Computed values

- HgTa2S4 [R-3m]: r2SCAN meta-GGA cell volume (hexagonal axes) 458.6 Å³, number of atoms in the cell 21
- SrTmMnO4 [Pbcn]: PBE+U cell volume 363.2 Å³, number of formula units Z 4
- Sr29La2O32 [I4/mmm]: r2SCAN meta-GGA cell volume 2199 Å³, number of atoms in the cell 126, volume per atom 17.45 Å³
- SrMo2O5(SeO3)2 [P-1]: r2SCAN+rVV10 cell volume 463.4 Å³, number of atoms in the cell 32, volume per atom 14.48 Å³
- ordered Mg0.5Zn0.5Se [P-4m2]: PET-OMat-S (machine-learned potential) cell volume (4 atoms) 101.1 Å³, volume per atom 25.28 Å³
- Co2NiPt3Si6 [Pm]: BEEF-vdW cell volume 158.1 Å³, number of atoms in the cell 12, volume per atom 13.18 Å³
- Hg5SSe3Te [R3m]: r2SCAN+rVV10 cell volume (hexagonal axes) 882.0 Å³, number of formula units Z 3, volume per atom 29.40 Å³
- HfZrTi2Mn2Ru2 [P-4m2]: r2SCAN meta-GGA (remark: doubtful) cell volume 123.3 Å³, number of formula units Z 1